Simulation summary

r2SCAN+rVV10 and r2SCAN gives Ca<sub>3</sub>MgTe<sub>4</sub> [P4/mmm] a mean polar LO phonon energy of 17 meV.
r2SCAN predicts that monticellite (CaMgSiO4) [Pnma] has a magnitude of e²qQ/h at the Mg site of 6.53 MHz, a highest pure quadrupole resonance frequency of magnesium of 1.89 MHz, a principal EFG component V<sub>zz</sub> at the Si site of -2.16 ×10²¹ V/m² and an EFG asymmetry (Si) of 0.47.
r2SCAN gives ordered Al<sub>0.25</sub>In<sub>0.75</sub>As<sub>0.25</sub>Sb<sub>0.75</sub> [Pmm2] a lowest q = 0 optical phonon frequency ν<sub>opt</sub> (minus sign if imaginary) of 38.61 cm-1.
r2SCAN+rVV10 with HSE06 band edges predicts that P-1 Te3SeO8(001) on Fd-3m Ge(110) has a valence band offset (Te<sub>3</sub>SeO<sub>8</sub> relative to Ge) of -3.22 eV and a conduction band offset (Te<sub>3</sub>SeO<sub>8</sub> relative to Ge) of 0.03 eV.
r2SCAN+U gives GdTiO<sub>3</sub> [Pnma] a volume per atom of 11.9 Å³/atom.
HSE06 gives LiCu<sub>2</sub>PSe<sub>4</sub> [I-42m] a calculated smallest direct gap of 1.92 eV and a calculated fundamental gap including spin–orbit effects of 1.85 eV.
r2SCAN+rVV10 predicts that CsGaAl<sub>2</sub>I<sub>8</sub> [R-3] has a n(I 5p) per atom summed over filled states of 5.3 and an iodine 5p band centre (filled states only, valence band top at zero) of -1.75 eV.
r2SCAN + SOC gives conduction electrons in PdSb<sub>2</sub>S<sub>4</sub> [P2<sub>1</sub>/c] (remark: The undoped crystal's own electrons and holes change the coefficient by 10 μV/K or more up to 10¹⁹ per cm³ at 900 K, and the second set's often at heavier doping and lower temperature too. Those values hang on the gap, and on giving electrons and holes the same relaxation time. r2SCAN usually makes a gap too narrow. HSE06 gives these bands a gap of 1.40 eV) a S (600 K, doping 1e+18 cm⁻³) of -698 μV K⁻¹, a S (600 K, doping 1e+19 cm⁻³) of -507 μV K⁻¹, a S (600 K, doping 1e+20 cm⁻³) of -312 μV K⁻¹ and a S (600 K, doping 1e+21 cm⁻³) of -139 μV K⁻¹.